Simulation summary

crystal & space group & case & method & remark & surface energy γ [J m-2] \\
\hline
WRe$_{7}$(211) surface & Fm-3m, No. 225 & - & r2SCAN & - & 3.5 \\
Ti2NbZn3 & P4/mmm & (110) surface, 7.9 Å film & MS0 & doubtful: it includes the strain energy of another functional's geometry & 2.0 \\
U$_{2}$PdGa$_{3}$(001) surface & Cm, No. 8 & - & r2SCAN & - & 1.4 \\
LiCr$_{2}$Re$_{2}$F$_{15}$(0001) surface & P6$_{3}$22, No. 182 & - & r2SCAN+U & may be polar & 0.7 \\
Rb2PtI6 & Fm-3m & (110) surface, ending in 2 I over Rb2PtI2 & r2SCAN+rVV10 & - & 0.2 \\
EuSnI$_{4}$(101) surface & P2$_{1}$, No. 4 & - & r2SCAN & - & 0.1 \\
ZrAuGa(11-20) surface & P6$_{3}$mc, No. 186 & 6.5 Å thick film & r2SCAN & - & 1.8 \\
CsErZnTe3 & Cmcm & (011) surface & r2SCAN+rVV10 & - & 0.4 \\
caesium tungstate (Cs$_{2}$WO$_{4}$) & C2/m, No. 12 & (20-1) face & r2SCAN & - & 0.2 \\
Tl$_{2}$Rh$_{5}$O$_{10}$(010) surface & P2$_{1}$/m, No. 11 & - & r2SCAN & - & 0.2 \\
CaYO2Cl & C2/m & (010) surface, 5.9 Å film & SevenNet-l3i5 (machine-learned potential) & - & 0.7 \\
HgSiS$_{2}$F$_{6}$(101) surface & P-1, No. 2 & - & r2SCAN & perhaps lowered by a distortion & 0.2 \\
Pd2Ag7 & P-31m & (10-10) surface, 8.5 Å film & PET-OMat-S (machine-learned potential) & - & 1.0 \\
ScTe & P63/mmc & (20-21) surface & r2SCAN+rVV10 & - & 0.8 \\
Ca$_{2}$CdSb$_{2}$(010) surface & Pnma, No. 62 & 9.2 Å thick film & WC & doubtful: it includes the strain energy of another functional's geometry & 0.9 \\
NbCo$_{4}$Al$_{5}$(110) surface & P4/mmm, No. 123 & 6.0 Å thick film & r2SCAN & - & 2.4 \\
Ta$_{2}$NbRe$_{2}$(110) surface & I4/mmm, No. 139 & - & r2SCAN & - & 3.2 \\
ordered Sc$_{0.5}$Al$_{0.5}$N(100) surface & P4/nmm, No. 129 & 12.3 Å thick film & PET-MAD-S 1.6 (machine-learned potential) & - & 2.7 \\
Tm(SeO3)Cl & Pnma & (101) surface, ending in O (out of SeO) over Se (out of SeO) and Cl & r2SCAN & - & 0.6 \\
Sr$_{2}$SnS$_{5}$(101) surface & P2$_{1}$2$_{1}$2, No. 18 & - & r2SCAN & - & 0.6 \\
hexagonal zirconium monophosphide(10-10) surface & - & - & r2SCAN & - & 1.4 \\
Th$_{2}$Zn$_{2}$In(111) surface & Cmmm, No. 65 & - & r2SCAN & - & 1.2 \\
cadmium(II) selenide (CdSe) & Pmmn, No. 59 & (100) face, 8.6 Å thick film & r2SCAN & - & 0.3 \\
ordered Mg$_{0.6}$Hg$_{0.4}$Se(010) surface & Imm2, No. 44 & - & r2SCAN & - & 0.4 \\